DFT results

| crystal | space group | system | method | remark | result |
|---|---|---|---|---|---|
| Si | - | H migration by the interstitial mechanism, diamond-cubic, charge -1 | CCSD(T) embedded in RPA+ | - | 3D migration barrier 0.45 eV |
| C | Fd-3m | Te migration by the vacancy mechanism, diamond-cubic, on C's site, paired with a vacancy of C, charge 0 | hybrid DFT (HSE06) | r2SCAN's barrier changed by -0.51 eV from the smaller supercell to the larger, so it may not be converged in the cell's size | 3D migration barrier 10.85 eV |
| Y3GaO6 | Cmc21 | O migration by the vacancy mechanism, charge: -2, path: the easiest | HSE06 on a learned potential's paths | - | migration energy barrier 0.83 eV |
| rutile MoO2 | P42/mnm | O migration by the vacancy mechanism, path: the easiest | r2SCAN+U on a learned potential's paths | - | migration energy barrier 1.20 eV |
| ZnTe | - | Hf migration by the interstitial mechanism, zinc-blende, charge +2 | RPA+ on HSE06's orbitals | this method missed its lab check | 3D migration barrier 0.88 eV |
| CaF2 | Fm-3m | Sn migration by the interstitial mechanism, fluorite-type, charge 0 | DFT (r2SCAN) | r2SCAN's barrier changed by -0.34 eV from the smaller supercell to the larger, so it may not be converged in the cell's size | 3D migration barrier 1.02 eV |
| magnesium oxide | - | diffusion of interstitial P, q=+3 | hybrid DFT (HSE06) | - | 3D migration barrier 1.85 eV |
| 3C-silicon carbide | - | migration of the O<sub>C</sub>–V<sub>C</sub> pair, q=+2 | hybrid DFT (HSE06) | - | 3D migration barrier 5.06 eV; energy at the top of the highest solute-atom jump 2.40 eV |
| rutile germanium dioxide | - | diffusion of interstitial Ag, q=+1 | CCSD(T) embedded in RPA+ | this method missed its lab check | migration barrier along [0 0 1] 0.19 eV |
| cuprite cuprous oxide | - | diffusion of interstitial H, q=-1 | RPA+ on r2SCAN's orbitals | The lowest form's or the saddle's largest moves, in the smaller cell and then in HSE06, add up to over 0.8 Å, so HSE06's value is less sure; this method missed its lab check | 3D migration barrier 0.14 eV |
| AlAs | F-43m | Br migration by the interstitial mechanism, zinc-blende, charge -1 | DFT (r2SCAN) | - | 3D migration barrier 0.73 eV |
| gallium antimonide | - | diffusion of interstitial N, q=0, unpaired electrons: 1 | DFT (r2SCAN) | The search reached its limit of time before it had tried every likely hop, so a lower path is likelier than usual; The final single points moved r2SCAN's barrier by +0.23 eV, so it depends on the k-points, or on which electronic state a run finds | 3D migration barrier 0.68 eV |